DFT results

c-BN(110) contacted by YSi / r2SCAN with HSE06 band edges (remark: this method failed its lab check) / φ<sub>Bn</sub> 2.75 eV / φ<sub>Bp</sub> 3.03 eV
InGa<sub>12</sub>Al<sub>6</sub> [R-3m, rhombohedral] / DFT-r2SCAN / absolute value of the nuclear quadrupole coupling constant of aluminum 2.35 MHz / maximum aluminum nuclear quadrupole resonance (NQR) frequency 0.638 MHz
NaPr(SeO4)2 [P-1], N on O's site, site 2i at 0.27 0.8 0.98 / r2SCAN with HSE06 band edges (remark: further charges may be stable; 4f levels left out) / ε(0/+1) − E<sub>v</sub> 2.97 eV / E<sub>c</sub> − ε(0/+1) 2.81 eV / ε(-1/0) − E<sub>v</sub> 3.71 eV / E<sub>c</sub> − ε(-1/0) 2.07 eV
LiEuSb [Pnma, orthorhombic] / r2SCAN+rVV10 / volume magnetization μ<sub>0M</sub> 1.06 T / spin polarization at E<sub>F</sub> 100 %
titanium orthosilicate [F-43m, cubic], biaxially strained by -1.5% in the (001) plane / rigid-ion Morse (force field) / elastic strain energy 2.571 meV atom⁻¹ / mean in-plane stress σ<sub>∥</sub> (positive = tensile) -1.385 GPa
Fe<sub>5</sub>O(PO<sub>4</sub>)<sub>3</sub> [P2<sub>1</sub>/m, monoclinic] / r2SCAN+U / E<sub>hull</sub> 51 meV atom⁻¹ / calculated density 3.74 g/cm3
YAgSSe [Cmm2, orthorhombic], [010] axis strained uniaxially by +1.5% / r2SCAN+D3(BJ)-ATM / elastic strain energy 1.451 meV atom⁻¹ / uniaxial tensile stress (negative in compression) 1.349 GPa
Li4CaP2 [R-3m] / optB88-vdW / V/N 16.8 Å^3/atom
CaThP<sub>2</sub> [R-3m, rhombohedral] / r2SCAN+rVV10 / V/N 25.5 Å^3/atom
Rh<sub>2</sub>TaSn [I4/mmm, tetragonal] / DFT-r2SCAN / computed band-gap energy 0.00 eV
Mg<sub>2</sub>Cu<sub>3</sub>Al [P6<sub>3</sub>/mmc, hexagonal] / DFT-r2SCAN / absolute value of the nuclear quadrupole coupling constant of copper 21.9 MHz / maximum copper nuclear quadrupole resonance (NQR) frequency 11.8 MHz / Al-site V<sub>zz</sub> -1.72 ×10²¹ V/m² / electric field gradient asymmetry η at the aluminum nucleus 0.00 / absolute value of the nuclear quadrupole coupling constant of aluminum 6.10 MHz / maximum aluminum nuclear quadrupole resonance (NQR) frequency 1.83 MHz
RbAuBr<sub>3</sub> [C2/m, monoclinic] / r2SCAN+rVV10 / 4p orbital population per Rb atom (occupied states) 6.0 / DOS-weighted average of E − E<sub>VBM</sub> over occupied Rb 4p states -10.10 eV / 5d orbital population per Au atom (occupied states) 9.4 / DOS-weighted average of E − E<sub>VBM</sub> over occupied Au 5d states -3.37 eV / 4p orbital population per Br atom (occupied states) 5.5 / DOS-weighted average of E − E<sub>VBM</sub> over occupied Br 4p states -2.30 eV